Simulation summary

C12H36Cl12O6S6Tc3 (P-1, no. 2), at 3 GPa | vdW-DF-cx | largest spin moment on one atom 2.287 μB
TiBr2Cl (P1, no. 1) | HLE17 | largest spin moment on one atom 1.003 μB
Mg2Y2MnS6 (magnesium yttrium manganese sulfide) (C2/m, no. 12) | DFT-PBEsol | largest spin moment on one atom 4.264 μB
Co3AuN (cobalt gold nitride) (P-4m2, no. 115) | DFT-PBEsol (remark: not the ground state) | largest spin moment on one atom 1.248 μB